First-principles data

Task: estimate the DFT-r2SCAN result for ThRhSb (F-43m).
Answer: ΔHf -1.18 eV per atom

Task: estimate the r²SCAN+rVV10 result for Sc₄Te₅S (No. 12).
Answer: ΔHf -1.46 eV per atom

Q: What does r²SCAN+rVV10 give for vacancy-ordered double perovskite Cs₂TiCl₆?
A: The ΔHf is -2.24 eV per atom.
In experiments on it, the formation enthalpy is -1797 kJ/mol.

Q: What does HSE06+D3 give for BaCdS2 (R-3m)?
A: The ΔHf is -1.51 eV per atom.

Task: estimate the r²SCAN+rVV10 result for MgHfN2 (I41/amd).
Answer: ΔHf -1.74 eV per atom

Task: estimate the DFT-r2SCAN result for a randomly mixed alloy of Zr₀.₀₇₁Sn₀.₉₂₉O₂ (No. 136).
Answer: ΔHf -1.99 eV per atom

Task: estimate the optB86b-vdW result for AgInSe2O8 (C2/m) (remark: doubtful: it includes the strain energy of another functional's geometry).
Answer: ΔHf -0.83 eV per atom

Task: estimate the DFT-r2SCAN result for V₆Fe₇ (No. 166).
Answer: ΔHf 0.01 eV per atom

Task: estimate the revPBE result for NbRh₃ (No. 221).
Answer: ΔHf -0.53 eV per atom

Task: estimate the DFT-r2SCAN result for PdAu₂CuIn₂ (No. 156) (remark: doubtful: it includes the strain energy of another functional's geometry).
Answer: ΔHf -0.21 eV per atom

Q: What does DFT-PBEsol give for La₂AgZn₃ (No. 187)?
A: The ΔHf is -0.31 eV per atom.

Q: What does DFT-r2SCAN give for FeGaGe₂ (No. 136)?
A: The ΔHf is 0.17 eV per atom.